[r2SCAN meta-GGA] LiMnO2 (space group I41/amd): unit cell volume = 139.2 Å³, number of formula units Z = 4